Computed values

Within HSE06, Na2CdGeS4 in Pmn2_1 is found to have a volume of the conventional unit cell (16 atoms) of 406.7 Å³ and a volume per atom of 25.42 Å³.
Within r2SCAN, LiYS2 in R-3m is found to have a cell volume V (hexagonal axes) of 245.2 Å³ and a number of formula units Z of 3.
Cu2CdTiSe4 in Amm2 was studied in r2SCAN, where its volume of the unit cell equals 376.2 Å³ and its number of formula units Z equals 2.
Within SevenNet-0+D3(BJ) (machine-learned potential), Rb2K3Cl5 in C2/m is found to have a volume of the conventional unit cell of 564.1 Å³, a number of formula units Z of 2 and a volume per atom of 28.20 Å³.